Simulation summary

When the point defect C_O in a-Hf16.67O66.67Si16.67 (mean over sites) is calculated with hybrid DFT (HSE06) (remark: this method failed its lab check; a learned potential made the glass), the defect U_eff, charge state +1 is 0.36 eV, the defect U_eff, charge state 0 is 0.38 eV and the defect U_eff, charge state -1 is 0.09 eV.